Computed values

crystal & space group & functional & Pt–neighbour distance averaged over the 3 closest atoms [Å] \\
\hline
Ga4Pt2Pd2La3 & #71 & GGA-PBEsol & 2.537 \\